[DFT (HSE06)] monoclinic MnNa2GeO4 (space group Pc), start: HSE06: HSE06 band gap before the G0W0 quasiparticle correction = 3.37 eV